Simulation summary

We ran r²SCAN on CuF2 [Pbcn] and found that its NN Cu–F separation is 1.90 Å.

We ran r²SCAN on LuPd5P [P4/mmm, #123] and found that its NN Pd–P separation is 2.44 Å and its NN Lu–Pd separation is 2.82 Å.

We ran r²SCAN on CaCoGe2 [Cmcm] and found that its NN Co–Ge separation is 2.42 Å and its NN Ca–Co separation is 2.94 Å.

When Ba7PtAg4 [Cm, #8] is calculated with r²SCAN, the NN Ba–Pt separation is 3.12 Å and the NN Ba–Ag separation is 3.30 Å.

We ran r2SCAN+rVV10 on K2WSe4 [Pnma, #62] and found that its NN W–Se separation is 2.30 Å and its NN K–Se separation is 3.23 Å.

We ran r²SCAN on ordered Zr0.75Ti0.25N [R-3m, #166] and found that its NN Ti–N separation is 2.19 Å and its NN Zr–N separation is 2.27 Å.

When HfPdAu2 [Pmmn, #59] is calculated with r²SCAN, the minimum Au–Au interatomic distance is 2.82 Å and the NN Hf–Pd separation is 2.83 Å.

We ran r²SCAN on Al8C3N4 [R-3m, #166] and found that its NN Al–N separation is 1.83 Å and its NN Al–C separation is 1.89 Å.

When Pd2Pt5Zn [I4/mmm, #139] is calculated with r²SCAN, the minimum Pt–Pt interatomic distance is 2.73 Å, the NN Pt–Zn separation is 2.73 Å and the minimum Pd–Pd interatomic distance is 2.76 Å.

When Rb2Cu2HfTe4 [C222, #21] is calculated with r2SCAN+rVV10, the NN Cu–Te separation is 2.65 Å, the NN Hf–Te separation is 2.71 Å and the NN Rb–Te separation is 3.73 Å.

When V4SiC2 [Cmcm, #63] is calculated with r²SCAN, the NN V–C separation is 2.00 Å and the NN V–Si separation is 2.39 Å.

We ran r2SCAN+rVV10 on RbIn4Br5 [I4/m, #87] and found that its NN In–Br separation is 3.24 Å and its NN Rb–Br separation is 3.30 Å.

When Nb2P5 [Pnma] is calculated with r²SCAN, the minimum P–P interatomic distance is 2.16 Å and the NN Nb–P separation is 2.51 Å.

When AuGaTe4 [C2/m] is calculated with r2SCAN+rVV10, the NN Au–Te separation is 2.68 Å and the NN Ga–Te separation is 2.82 Å.

When TaNb6Mo3 [P21/m, #11] is calculated with r²SCAN, the NN Nb–Mo separation is 2.76 Å, the minimum Nb–Nb interatomic distance is 2.82 Å and the NN Ta–Nb separation is 2.84 Å.

We ran r²SCAN on Li4BaAg2 [P42/mnm] and found that its NN Li–Ag separation is 2.84 Å and its NN Ba–Ag separation is 3.34 Å.

When K3InP2 [Ibam, #72] is calculated with r2SCAN+rVV10, the NN In–P separation is 2.64 Å and the NN K–P separation is 3.22 Å.

When Y4Sb2AsS [P2/m] is calculated with r2SCAN+rVV10, the NN Y–As separation is 2.89 Å, the NN Y–S separation is 2.90 Å and the NN Y–Sb separation is 3.03 Å.

When Y5PtGa2 [I4/mcm] is calculated with r²SCAN, the minimum Ga–Ga interatomic distance is 2.52 Å, the NN Y–Ga separation is 2.95 Å and the NN Y–Pt separation is 3.12 Å.

When Ca2PdIn [R3m] is calculated with r2SCAN+rVV10, the NN Pd–In separation is 2.78 Å, the NN Ca–Pd separation is 3.13 Å and the minimum Ca–Ca interatomic distance is 3.23 Å.

When Ca2AgSn2 [P4/mbm, #127] is calculated with r²SCAN, the NN Ag–Sn separation is 2.90 Å and the NN Ca–Sn separation is 3.18 Å.

We ran r²SCAN on YZr3 [Pmmn] and found that its minimum Zr–Zr interatomic distance is 3.20 Å and its NN Y–Zr separation is 3.29 Å.

We ran r2SCAN+U on Tl2CuF4 [I4/mmm, #139] and found that its NN Cu–F separation is 1.89 Å and its NN Tl–F separation is 2.85 Å.

When ordered Mg0.5Cd0.5Ga2S4 [P-4, #81] is calculated with r²SCAN, the NN Ga–S separation is 2.28 Å, the NN Mg–S separation is 2.47 Å and the NN Cd–S separation is 2.54 Å.